Q: What does r2SCAN give for the (331) surface of Ni2ZnAl [Fm-3m] (no spin)?
A: The WF is 4.65 eV.

Q: What does r2SCAN+rVV10 give for KZnAs [P63/mmc] (at 600 K)?
A: The 3rd-order/2nd-order force ratio in percent for thermal displacements with classical statistics is 29, the percentage contribution of four-phonon processes to the scattering of heat-carrying phonons is 24 and the wave-like tunneling share of κL in percent is 5.